[r²SCAN+rVV10] Fe (110) contact to SnO monolayer: unrelaxed work of separation W_sep = 1.751 J/m², monolayer–substrate separation = 2.345 Å, contact work function = 4.925 eV, vacuum level shift on adding the 2D layer = -1.078 eV
[r²SCAN+rVV10] monolayer GaS on Bi(01-12): unrelaxed work of separation W_sep = 0.261 J/m², monolayer–substrate separation = 3.473 Å, contact work function = 4.137 eV, vacuum level shift on adding the 2D layer = 0.022 eV
[r²SCAN+rVV10] monolayer SnSe on TiTe2: unrelaxed work of separation W_sep = 0.346 J/m², monolayer–substrate separation = 3.37 Å, contact work function = 5.03 eV, vacuum level shift on adding the 2D layer = -0.318 eV
[r²SCAN+rVV10] monolayer MoSSe (S side down) on CuZn(110): unrelaxed work of separation W_sep = 0.669 J/m²
[r²SCAN+rVV10] Ti3C2Cl2 contact to SnSe monolayer: unrelaxed work of separation W_sep = 0.275 J/m², monolayer–substrate separation = 3.37 Å, contact work function = 4.52 eV, vacuum level shift on adding the 2D layer = 0.00438 eV
[r²SCAN+rVV10] Pt (111) contact to BiOBr monolayer: unrelaxed work of separation W_sep = 0.490 J/m², monolayer–substrate separation = 2.94 Å, contact work function = 5.83 eV, vacuum level shift on adding the 2D layer = -0.850 eV
[r²SCAN+rVV10] Pt (100) contact to MoSe2 monolayer: unrelaxed work of separation W_sep = 1.47 J/m², monolayer–substrate separation = 2.38 Å, contact work function = 5.79 eV, vacuum level shift on adding the 2D layer = -1.05 eV
[r²SCAN+rVV10] Pt (110) contact to BiOI monolayer: unrelaxed work of separation W_sep = 0.903 J/m², monolayer–substrate separation = 2.495 Å, contact work function = 5.507 eV, vacuum level shift on adding the 2D layer = -1.086 eV
[r²SCAN+rVV10] VS2 contact to PtSe2 monolayer: unrelaxed work of separation W_sep = 0.307 J/m², monolayer–substrate separation = 3.244 Å, contact work function = 5.683 eV, vacuum level shift on adding the 2D layer = -0.343 eV
[r²SCAN+rVV10] Ti (11-20) contact to antimonene monolayer (remark: the sheet didn't stay whole): unrelaxed work of separation W_sep = 4.123 J/m², monolayer–substrate separation = 1.461 Å, contact work function = 3.297 eV, vacuum level shift on adding the 2D layer = 1.020 eV
[r²SCAN+rVV10] TaS2 contact to PdSe2 monolayer: unrelaxed work of separation W_sep = 0.316 J/m², monolayer–substrate separation = 3.01 Å, contact work function = 6.12 eV, vacuum level shift on adding the 2D layer = -0.583 eV
[r²SCAN+rVV10] Mo (111) contact to Sb2Te3 monolayer: unrelaxed work of separation W_sep = 2.414 J/m², monolayer–substrate separation = 1.774 Å, contact work function = 3.990 eV, vacuum level shift on adding the 2D layer = 0.164 eV